Computed values

* Ti3Cu2Ga4 in C2/m: r²SCAN Ga 4p electron count per atom (filled states) 2.6, centre of gravity of the occupied Ga 4p states with respect to the Fermi energy -3.40 eV
* Ca2Pt6SiB in R-3m: r²SCAN Pt 5d electron count per atom (filled states) 9.1, centre of gravity of the occupied Pt 5d states with respect to the Fermi energy -3.34 eV, Si 3p electron count per atom (filled states) 3.0, centre of gravity of the occupied Si 3p states with respect to the Fermi energy -4.32 eV, B 2p electron count per atom (filled states) 2.8, centre of gravity of the occupied B 2p states with respect to the Fermi energy -5.03 eV
* Ba2VS3F2 in Pnma: r²SCAN Ba 5p electron count per atom (filled states) 6.0, occupied Ba 5p band center relative to the valence band maximum -12.13 eV, V 3d electron count per atom (filled states) 3.5, occupied V 3d band center relative to the valence band maximum -2.37 eV, S 3p electron count per atom (filled states) 4.8, occupied S 3p band center relative to the valence band maximum -2.47 eV
* HfIr4Sn6 in I-42m: r²SCAN Sn 5p electron count per atom (filled states) 2.6, centre of gravity of the occupied Sn 5p states with respect to the Fermi energy -4.14 eV
* Y2Zr4Zn3N3 in C2/c: r²SCAN N 2p electron count per atom (filled states) 4.1, centre of gravity of the occupied N 2p states with respect to the Fermi energy -4.65 eV
* CaAgZnAl in F-43m: r²SCAN Ag 4d electron count per atom (filled states) 9.8, centre of gravity of the occupied Ag 4d states with respect to the Fermi energy -5.21 eV, Zn 3d electron count per atom (filled states) 10, centre of gravity of the occupied Zn 3d states with respect to the Fermi energy -7.47 eV, Al 3p electron count per atom (filled states) 3.3, centre of gravity of the occupied Al 3p states with respect to the Fermi energy -2.29 eV
* Sr2NiCuGa2 in Ibam: r²SCAN Ga 4p electron count per atom (filled states) 2.9, centre of gravity of the occupied Ga 4p states with respect to the Fermi energy -2.10 eV
* C20H10F8O4 in P-1: r2SCAN+rVV10 C 2p electron count per atom (filled states) 2.5, occupied C 2p band center relative to the valence band maximum -5.33 eV, H 1s electron count per atom (filled states) 0.7, occupied H 1s band center relative to the valence band maximum -5.62 eV, O 2p electron count per atom (filled states) 4.4, occupied O 2p band center relative to the valence band maximum -3.72 eV
* ScTiFe2 in P4/mmm: r²SCAN Sc 3d electron count per atom (filled states) 2.0, centre of gravity of the occupied Sc 3d states with respect to the Fermi energy -1.56 eV, Ti 3d electron count per atom (filled states) 3.0, centre of gravity of the occupied Ti 3d states with respect to the Fermi energy -1.91 eV, Fe 3d electron count per atom (filled states) 6.8, centre of gravity of the occupied Fe 3d states with respect to the Fermi energy -2.30 eV
* NbPd6Ga in P4/mmm: r²SCAN Ga 4p electron count per atom (filled states) 2.0, centre of gravity of the occupied Ga 4p states with respect to the Fermi energy -4.18 eV
* Sc3Cu2Zn in P-3m1: r²SCAN Sc 3d electron count per atom (filled states) 2.0, centre of gravity of the occupied Sc 3d states with respect to the Fermi energy -1.81 eV, Cu 3d electron count per atom (filled states) 9.7, centre of gravity of the occupied Cu 3d states with respect to the Fermi energy -3.32 eV, Zn 3d electron count per atom (filled states) 9.9, centre of gravity of the occupied Zn 3d states with respect to the Fermi energy -7.32 eV
* Tl2Ba2USe6 in C2/m: r2SCAN+rVV10 U 5f electron count per atom (filled states) 2.8, occupied U 5f band center relative to the valence band maximum -0.88 eV, Se 4p electron count per atom (filled states) 4.6, occupied Se 4p band center relative to the valence band maximum -1.46 eV
* Ba2Mn2Bi2O in P63/mmc: r2SCAN+rVV10 Ba 5p electron count per atom (filled states) 6.0, occupied Ba 5p band center relative to the valence band maximum -13.22 eV, Mn 3d electron count per atom (filled states) 5.4, occupied Mn 3d band center relative to the valence band maximum -3.00 eV, Bi 6s electron count per atom (filled states) 1.8, occupied Bi 6s band center relative to the valence band maximum -10.10 eV
* RbNaVTe3 in Cmcm: r2SCAN+rVV10 Rb 4p electron count per atom (filled states) 6.0, occupied Rb 4p band center relative to the valence band maximum -11.49 eV, V 3d electron count per atom (filled states) 3.8, occupied V 3d band center relative to the valence band maximum -1.64 eV, Te 5s electron count per atom (filled states) 1.8, occupied Te 5s band center relative to the valence band maximum -10.49 eV
* KCuScS3 in P21/m: r²SCAN K 3p electron count per atom (filled states) 6.0, centre of gravity of the occupied K 3p states with respect to the Fermi energy -13.16 eV, Cu 3d electron count per atom (filled states) 9.5, centre of gravity of the occupied Cu 3d states with respect to the Fermi energy -2.62 eV, Sc 3d electron count per atom (filled states) 1.6, S 3p electron count per atom (filled states) 4.9
* GaTaF6 in Fm-3m: r²SCAN F 2p electron count per atom (filled states) 5.5, occupied F 2p band center relative to the valence band maximum -3.75 eV
* KCuCrSe3 in P21/m: r²SCAN K 3p electron count per atom (filled states) 6.0, centre of gravity of the occupied K 3p states with respect to the Fermi energy -14.01 eV, Cu 3d electron count per atom (filled states) 9.6, centre of gravity of the occupied Cu 3d states with respect to the Fermi energy -2.53 eV, Cr 3d electron count per atom (filled states) 4.7, centre of gravity of the occupied Cr 3d states with respect to the Fermi energy -2.01 eV
* YAu2Ga2 in P4/nmm: r²SCAN Ga 4p electron count per atom (filled states) 2.5, centre of gravity of the occupied Ga 4p states with respect to the Fermi energy -3.43 eV
* Ba4SrSn5O15 in R-3m: r²SCAN O 2p electron count per atom (filled states) 5.2, occupied O 2p band center relative to the valence band maximum -1.74 eV
* Fr2LiAmBr6 in Fm-3m: r2SCAN+rVV10 Am 6d electron count per atom (filled states) 2.0, Am 5f electron count per atom (filled states) 6.3, occupied Am 5f band center relative to the valence band maximum -0.77 eV, Br 4p electron count per atom (filled states) 5.5, occupied Br 4p band center relative to the valence band maximum -2.01 eV
* PbTe (lead telluride) in P63/mmc: r2SCAN+rVV10 Pb 6s electron count per atom (filled states) 1.9, occupied Pb 6s band center relative to the valence band maximum -7.68 eV, Pb 6p electron count per atom (filled states) 1.8, Te 5s electron count per atom (filled states) 1.8, occupied Te 5s band center relative to the valence band maximum -10.58 eV, Te 5p electron count per atom (filled states) 4.4
* SrLaZn3 in Cmcm: r²SCAN La 5d electron count per atom (filled states) 2.6, centre of gravity of the occupied La 5d states with respect to the Fermi energy -1.29 eV, La 4f electron count per atom (filled states) 0.1, centre of gravity of the occupied La 4f states with respect to the Fermi energy -0.81 eV, Zn 3d electron count per atom (filled states) 10, centre of gravity of the occupied Zn 3d states with respect to the Fermi energy -7.30 eV
* Cs3Rb4NaCl8 in R-3m: r2SCAN+rVV10 Cs 5p electron count per atom (filled states) 6.0, occupied Cs 5p band center relative to the valence band maximum -5.72 eV, Rb 4p electron count per atom (filled states) 6.0, occupied Rb 4p band center relative to the valence band maximum -8.24 eV, Cl 3p electron count per atom (filled states) 5.8, occupied Cl 3p band center relative to the valence band maximum -0.35 eV
* C12H14O7 in P21: r2SCAN+rVV10 C 2p electron count per atom (filled states) 2.5, occupied C 2p band center relative to the valence band maximum -5.43 eV, H 1s electron count per atom (filled states) 0.7, occupied H 1s band center relative to the valence band maximum -5.19 eV, O 2p electron count per atom (filled states) 4.3, occupied O 2p band center relative to the valence band maximum -4.21 eV
* SrMgZn3 in P42/mmc: r²SCAN Zn 3d electron count per atom (filled states) 10, centre of gravity of the occupied Zn 3d states with respect to the Fermi energy -7.36 eV
* HfPN3 in C2/c: r²SCAN Hf 5d electron count per atom (filled states) 2.0, occupied Hf 5d band center relative to the valence band maximum -3.58 eV, P 3p electron count per atom (filled states) 1.3, occupied P 3p band center relative to the valence band maximum -6.23 eV, N 2p electron count per atom (filled states) 4.3, occupied N 2p band center relative to the valence band maximum -3.27 eV
* CsCaBr3 (cesium calcium bromide) in I4/mcm: r2SCAN+rVV10 Cs 5p electron count per atom (filled states) 6.0, occupied Cs 5p band center relative to the valence band maximum -6.41 eV, Br 4p electron count per atom (filled states) 5.8, occupied Br 4p band center relative to the valence band maximum -1.00 eV
* LiCuCl4 in P21/c: r2SCAN+rVV10 Cu 3d electron count per atom (filled states) 9.2, occupied Cu 3d band center relative to the valence band maximum -2.67 eV, Cl 3p electron count per atom (filled states) 5.4, occupied Cl 3p band center relative to the valence band maximum -1.77 eV
* Ag4Zn2Al5 in C2/m: r²SCAN Ag 4d electron count per atom (filled states) 9.8, centre of gravity of the occupied Ag 4d states with respect to the Fermi energy -6.10 eV, Zn 3d electron count per atom (filled states) 10, centre of gravity of the occupied Zn 3d states with respect to the Fermi energy -8.17 eV, Al 3p electron count per atom (filled states) 2.5, centre of gravity of the occupied Al 3p states with respect to the Fermi energy -4.14 eV
* LaSbO2Se in Cmcm: r²SCAN La 5d electron count per atom (filled states) 1.5, occupied La 5d band center relative to the valence band maximum -3.05 eV, La 4f electron count per atom (filled states) 0.2, occupied La 4f band center relative to the valence band maximum -1.77 eV, Sb 5s electron count per atom (filled states) 1.5, occupied Sb 5s band center relative to the valence band maximum -6.88 eV
* La4Rh3Si in Pmm2: r²SCAN La 5d electron count per atom (filled states) 2.1, centre of gravity of the occupied La 5d states with respect to the Fermi energy -2.08 eV, La 4f electron count per atom (filled states) 0.2, centre of gravity of the occupied La 4f states with respect to the Fermi energy -1.68 eV, Rh 4d electron count per atom (filled states) 8.4, centre of gravity of the occupied Rh 4d states with respect to the Fermi energy -2.30 eV
* Ti2MnFe3 in R-3m: r²SCAN Ti 3d electron count per atom (filled states) 2.9, centre of gravity of the occupied Ti 3d states with respect to the Fermi energy -1.94 eV, Mn 3d electron count per atom (filled states) 5.8, centre of gravity of the occupied Mn 3d states with respect to the Fermi energy -2.20 eV, Fe 3d electron count per atom (filled states) 6.8, centre of gravity of the occupied Fe 3d states with respect to the Fermi energy -2.52 eV